crystal, symmetry, method, result
antiperovskite Mn4N, Pm-3m, r²SCAN, mean Bader charge (Mn) 0.42 e; mean Bader charge (N) -1.68 e
monoclinic In2Ag2SiSe6, Cc, r²SCAN+rVV10, mean Bader charge (Ag) 0.36 e; mean Bader charge (In) 1.14 e; mean Bader charge (Si) 2.29 e; mean Bader charge (Se) -0.88 e
monoclinic SnAgBr3, P21/m, r²SCAN+rVV10, mean Bader charge (Ag) 0.53 e; mean Bader charge (Sn) 1.17 e; mean Bader charge (Br) -0.57 e
monoclinic Cs2OHF, P21/m, r²SCAN, mean Bader charge (Cs) 0.87 e; mean Bader charge (O) -1.31 e; mean Bader charge (H) 0.47 e; mean Bader charge (F) -0.89 e
cubic NbTa2Ti, F-43m, r²SCAN, mean Bader charge (Ti) 1.00 e; mean Bader charge (Ta) -0.48 e; mean Bader charge (Nb) -0.03 e
tetragonal Ga5IrRu4, P4/mmm, r²SCAN, mean Bader charge (Ru) -0.57 e; mean Bader charge (Ir) -0.90 e; mean Bader charge (Ga) 0.63 e
orthorhombic RhCa2SrO5, Immm, r²SCAN, mean Bader charge (Sr) 1.62 e; mean Bader charge (Ca) 1.55 e; mean Bader charge (Rh) 1.60 e; mean Bader charge (O) -1.26 e
CmAsO3, P21/m, r²SCAN, mean Bader charge (Cm) 2.20 e; mean Bader charge (As) 1.71 e; mean Bader charge (O) -1.30 e
tetracalcium phosphate (Ca4O9P2), -, r²SCAN, mean Bader charge (Ca) 1.62 e; mean Bader charge (P) 3.86 e; mean Bader charge (O) -1.58 e
cubic MnFr2F6, Fm-3m, r²SCAN+U, mean Bader charge (Fr) 0.96 e; mean Bader charge (Mn) 2.25 e; mean Bader charge (F) -0.70 e
cubic Co21Ge2B6, Fm-3m, r²SCAN, mean Bader charge (Co) 0.10 e; mean Bader charge (Ge) 0.28 e; mean Bader charge (B) -0.45 e
rhombohedral MgBa2B2S6, R-3m, r²SCAN, mean Bader charge (Ba) 1.55 e; mean Bader charge (Mg) 1.72 e; mean Bader charge (B) 1.77 e; mean Bader charge (S) -1.39 e